Simulation summary

Task: estimate the r2SCAN meta-GGA result for the (111) face of L21 MgNi$_2$Sn (terminated by Mg over Ni and, on the other side, terminated by Ni over Sn).
Answer: averaged surface energy E$_{surf}$ 1.37 J/m² and azimuthally averaged mean surface stress (tensile > 0) 1.8 N/m

Q: What does r2SCAN meta-GGA give for the (001) face of Tb$_2$MgGe$_2$ (P4/mbm) (terminated by 2 Tb over MgGe$_2$ and, on the other side, terminated by MgGe$_2$ over 2 Tb)?
A: The averaged surface energy E$_{surf}$ is 1.75 J/m² and the azimuthally averaged mean surface stress (tensile > 0) is 0.3 N/m.